r2SCAN predicts that orthorhombic La₂Sn (space group Pnma, #62) has a formation enthalpy of -0.74 eV per atom.
r²SCAN+rVV10 gives orthorhombic Al₄InSb₅ (space group Imm2, #44) a formation enthalpy of -0.23 eV per atom.
r2SCAN predicts that monoclinic AsBe₂Ge₂P₃ (space group Pc, #7) has a formation enthalpy of -0.30 eV per atom.
r²SCAN+rVV10 gives Ga3Te2 (space group R-3m) a formation enthalpy of -0.31 eV per atom.